DD-RSH-CAM predicts that a Ni dopant on a Nb site in Ag3NbS4 in P-43m, #215 has a transition level above valence band (0/-1) of 0.81 eV, a transition level below conduction band (0/-1) of 2.58 eV, a transition level above valence band (-1/-2) of 2.27 eV, a transition level below conduction band (-1/-2) of 1.13 eV, a transition level above valence band (-2/-3) of 2.63 eV and a transition level below conduction band (-2/-3) of 0.76 eV.
DFT-r2SCAN predicts that Y3Fe2Ir4 in P-1 has a volume of 17 Å³ per atom.